First-principles data

Th2Fe2In intermetallic (space group Cmmm) was studied in r²SCAN, where its states at Fermi level with spin-orbit coupling equals 0.79 per eV per atom.